DFT results

Task: estimate the r2SCAN result for Ga₂Zr(001) in I4₁/amd.
Answer: surface energy 1.2 J m-2

Task: estimate the r2SCAN+rVV10 result for Pb₂Pt₃(0001) in P3̄m1.
Answer: surface energy 0.5 J m-2

Task: estimate the LDA result for Pd₄SrRb(111) in F4̄3m.
Answer: surface energy 1.0 J m-2

Q: What does PET-MAD-S 1.6 (machine-learned potential) give for TaTiC₂(110) in P4/mmm (8.8 Å film)?
A: The surface energy is 1.8 J m-2.

Q: What does PBE give for Sn₃Ir₃La₂Sr(031) in Amm2?
A: The surface energy is 1.0 J m-2.